EuGd2O4 (Cmcm); DFT-PBE; conventional cell volume (28 atoms) 431.8 Å³
MgPbS2 (P4/mmm); LAK; cell volume V (4 atoms) 95.22 Å³
Sr4CuCoN4 (C2/m); DFT (r2SCAN); unit cell volume (Z = 2) 364.9 Å³
CsInCl3 (Pm-3m); DFT (r2SCAN); volume of the conventional unit cell 158.2 Å³; number of formula units Z 1
Nb2MoO8 (P1); SevenNet-l3i5 (machine-learned potential); unit cell volume (Z = 1) 162.1 Å³
Mn6Sc2O9 (P-31m); DFT (r2SCAN); unit cell volume (Z = 1) 192.6 Å³; volume per atom 11.33 Å³
HfNbSn (Fmm2); TM; cell volume (Z = 4) 238.9 Å³; volume per atom 19.91 Å³
In3N2Sb (I-4m2); MACE-MPA-0 (machine-learned potential); cell volume 257.1 Å³; number of formula units Z 2
CdSnZn2Te4 (I-4); PET-OMat-S (machine-learned potential); cell volume V 562.1 Å³; number of atoms in the cell 16
Ti3Co4Al (P4/mmm); MS0; unit cell volume 103.5 Å³; number of atoms in the cell 8
BaSrLaHfO6 (Cm); DFT (r2SCAN); conventional cell volume (Z = 2) 323.8 Å³
La2Sn3N6 (C2/m); DFT (r2SCAN); conventional cell volume 332.4 Å³; number of atoms in the cell 22; volume per atom 15.11 Å³
HfZrBr8 (P2); optB88-vdW; unit cell volume 320.6 Å³; number of atoms in the cell 10
Cu3NbTe2Se2 (Cmm2); DFT (r2SCAN); unit cell volume (Z = 2) 393.6 Å³
Hg3SnS4 (Cmmm); DFT (r2SCAN); cell volume V (16 atoms) 344.7 Å³
Pd8SbP2 (C2/m); DFT (r2SCAN); cell volume (22 atoms) 338.3 Å³; volume per atom 15.38 Å³
Fe3Ge4As3 (Im-3m); DFT (r2SCAN); unit cell volume (40 atoms) 578.4 Å³
CeNiC2 (Amm2); DFT (r2SCAN); unit cell volume (8 atoms) 105.4 Å³; volume per atom 13.18 Å³
LaGeBO5 stillwellite (P3_1); DFT (r2SCAN); volume of the unit cell (Z = 3) 292.8 Å³
YZrAsS5 (P2_1); r2SCAN+rVV10; unit-cell volume (Z = 8) 1299 Å³; volume per atom 20.29 Å³
Ir4Sn3Pb (Imm2); BEEF-vdW; unit cell volume (16 atoms) 330.9 Å³
InSbSe (Pnma); r2SCAN+rVV10; volume of the conventional unit cell 376.4 Å³; number of formula units Z 4
ZrGe5N8 (I-4); DFT-PBEsol; unit-cell volume 336.4 Å³; number of formula units Z 2
ZrTiNi (Imma); DFT (r2SCAN); unit-cell volume 197.2 Å³; number of atoms in the cell 12